Computed values

RbHoO2 [R-3m] was studied in DFT-PBE (remark: 4f moments left out), where its net moment equals 0.00 μB per formula unit. MoNiIr2 [I4/mmm] was studied in DFT (r2SCAN), where its total spin moment per formula unit equals 0.2 μB. Within r2SCAN+rVV10, In3ScS6 [R32] is found to have a total magnetic moment of 0.00 μB per formula unit. Cr3AlO6 [P-3m1] was studied in r2SCAN+U, where its net moment per formula unit equals 0.00 μB.